{"compound": "Mg2AlGaAs2O2", "space_group": "Pc, no. 7", "method": "optPBE-vdW", "cell volume V (16 atoms) [Å³]": 277.2}
{"compound": "Ti2MoN3", "space_group": "P-3m1, no. 164", "method": "PET-OMat-S (machine-learned potential)", "cell volume V [Å³]": 58.46, "number of formula units Z": 1}
{"compound": "C", "space_group": "Fmmm, no. 69", "method": "rVV10", "cell volume V (8 atoms) [Å³]": 72.02}
{"compound": "Ag4SeS", "space_group": "Amm2", "method": "DFT-r2SCAN", "cell volume V [Å³]": 253.7, "number of atoms in the cell": 12}
{"compound": "PbBr2", "space_group": "P-3m1, no. 164", "method": "rev-vdW-DF2", "cell volume V (Z = 1) [Å³]": 105.9, "volume per atom [Å³]": 35.31}
{"compound": "Mg2CoMnO4", "space_group": "Cmmm, no. 65", "method": "r2SCAN+U", "cell volume V [Å³]": 157.4, "number of atoms in the cell": 16}
{"compound": "PdPuOTe2", "space_group": "P4/nmm, no. 129", "method": "DFT-r2SCAN", "cell volume V (10 atoms) [Å³]": 222.0}
{"compound": "Ag2B", "space_group": "P63/mmc, no. 194", "method": "DFT-PBEsol", "cell volume V [Å³]": 82.19, "number of formula units Z": 2}